First-principles data

At the GGA-PBEsol level, Pb3In5 (#21) shows a unit-cell volume (Z = 2) of 440.0 Å³.
According to PET-OMat-S (machine-learned potential), Ni6HfGe4 (#187) has a unit cell volume (11 atoms) of 146.2 Å³.
According to GGA-PBEsol, Ba2BiNbO6 (P4/mmm) has a unit-cell volume (Z = 1) of 155.6 Å³.
At the r²SCAN level, AuCu4In3 (#25) shows a volume of the unit cell of 144.8 Å³, a number of atoms in the cell of 8 and a volume per atom of 18.10 Å³.
According to WC, alpha-quartz SiO2 (#154) has a unit cell volume (9 atoms) of 117.0 Å³ and a volume per atom of 13.00 Å³.
According to r²SCAN, TaMoCN (#166) has a volume of the unit cell (hexagonal axes) of 258.5 Å³ and a number of formula units Z of 6.
At the GGA-PBEsol level, Pt2Zn5Au (I4/mmm) shows a unit-cell volume of 230.5 Å³ and a number of formula units Z of 2.
According to AM05, HfPd2In (#123) has a volume of the conventional unit cell of 69.33 Å³ and a number of formula units Z of 1.
At the r²SCAN level, CsPbCO3F (#187) shows a unit cell volume of 126.5 Å³, a number of atoms in the cell of 7 and a volume per atom of 18.08 Å³.
According to r2SCAN+rVV10, Ba3TiS5 (#140) has a unit cell volume (Z = 4) of 983.5 Å³.
At the GFN1-xTB (tight binding) level, AlB5N5P (P3m1) shows a volume of the conventional unit cell of 124.9 Å³ and a number of formula units Z of 1.
According to GGA-PBEsol, InGa2N2Sb (#44) has a unit cell volume of 202.9 Å³, a number of formula units Z of 2 and a volume per atom of 16.91 Å³.
At the r²SCAN level, TaB12 (#225) shows a unit cell volume (52 atoms) of 393.2 Å³.
According to rev-vdW-DF2, NaFeH4 (#65) has a cell volume V (12 atoms) of 112.0 Å³.
According to GGA-PBEsol, MgPd4Zn2Ga (#65) has a volume of the unit cell (48 atoms) of 682.5 Å³.
At the r2SCAN+rVV10 level, BaGaAlS4 (#70) shows a cell volume (Z = 32) of 5638 Å³.
At the GGA-PBEsol level, TiPdNi2Ge2 (P4mm) shows a unit-cell volume (6 atoms) of 81.60 Å³ and a volume per atom of 13.60 Å³.
According to r²SCAN, Pt6GaGe (#121) has a cell volume (Z = 2) of 241.9 Å³.
According to rev-vdW-DF2, Ga4SSe3Te2 (#160) has a unit cell volume (hexagonal axes) of 696.4 Å³, a number of atoms in the cell of 30 and a volume per atom of 23.21 Å³.
According to AM05, ordered Hf0.5Zr1.5Cu (#99) has a cell volume V (6 atoms) of 111.3 Å³.
At the r²SCAN level, ordered InAs0.5P0.5 (#31) shows a unit cell volume of 216.6 Å³ and a number of atoms in the cell of 8.
According to r²SCAN, Nb2CN (#74) has a cell volume V of 353.4 Å³, a number of atoms in the cell of 32 and a volume per atom of 11.04 Å³.
At the r²SCAN level, Co2Cu3Ni3 (#6) shows a unit cell volume (Z = 1) of 87.60 Å³.
At the SevenNet-0 (machine-learned potential) level, InAlSb2 (#160) shows a volume of the conventional unit cell (hexagonal axes) of 798.7 Å³ and a number of formula units Z of 6.
According to r²SCAN, SrLi2Pt (Cmcm) has a volume of the unit cell of 362.5 Å³ and a number of atoms in the cell of 16.
According to r²SCAN, Fe5Rh (#12) has a unit-cell volume of 147.4 Å³ and a number of formula units Z of 2.
At the GGA-PBEsol level, InAlB2P4 (#156) shows a volume of the unit cell (8 atoms) of 133.7 Å³ and a volume per atom of 16.72 Å³.
According to r2SCAN+rVV10, RbIBr2 (I4/mcm) has a unit cell volume (16 atoms) of 629.4 Å³.
At the GGA-PBEsol level, CdCuGa4O8 (#216) shows a cell volume (Z = 4) of 614.3 Å³.
According to HSEsol, Hf2NbGa2 (#127) has a unit-cell volume (10 atoms) of 179.7 Å³ and a volume per atom of 17.97 Å³.
At the SevenNet-0 (machine-learned potential) level, ScLuAl2S6 (#14) shows a volume of the unit cell of 404.5 Å³ and a number of formula units Z of 2.
At the r²SCAN level, C14 Laves phase NbFe2 (#194) shows a cell volume of 164.2 Å³, a number of atoms in the cell of 12 and a volume per atom of 13.68 Å³.